DFT results

Formula  Space group  Method  Remark  Result
CuCr4S8  F-43m  r²SCAN  -  unit cell volume 913.1 Å³; number of atoms in the cell 52
tetragonal perovskite PbTiO3  -  HSE  doubtful: it relaxed to a cell whose proportions differ from the given one's by over 8%  unit cell volume (5 atoms) 67.51 Å³
NaCu3ZrSe2S2  Cmm2  SevenNet-l3i5 (machine-learned potential)  -  unit cell volume 399.7 Å³; number of formula units Z 2
Cd3ZnSeTe3  R3m  PET-OMAD-S (machine-learned potential)  -  unit cell volume (hexagonal axes, 24 atoms) 745.9 Å³